DFT results

According to r2SCAN+rVV10, C20H10Cl2N2 [C2/c] has an electron effective mass of 3.30 m_e. At the r²SCAN level, CdRhCsH6 [P312, #149] shows an electron effective mass of 1.20 m_e. According to r²SCAN, In2CaSi2O8 [P2_1/c, #14] has an electron effective mass of 0.47 m_e. According to r2SCAN+U, K2MnGeF6 [R-3] has an electron effective mass of 1.30 m_e. According to r²SCAN, CdLa2O2Se2 [P4_2/nmc, #137] has an electron effective mass of 0.36 m_e. According to LDA, post-perovskite MgGeO3 [Cmcm] (-0.5% biaxial strain in the (001) plane) has an electron effective mass of 0.30 m_e. At the r2SCAN+rVV10 level, AuYTe2 [Ima2, #46] shows an electron effective mass of 0.16 m_e. According to r2SCAN+rVV10, C10H22O2Sn [P-1, #2] has an electron effective mass of 3.40 m_e.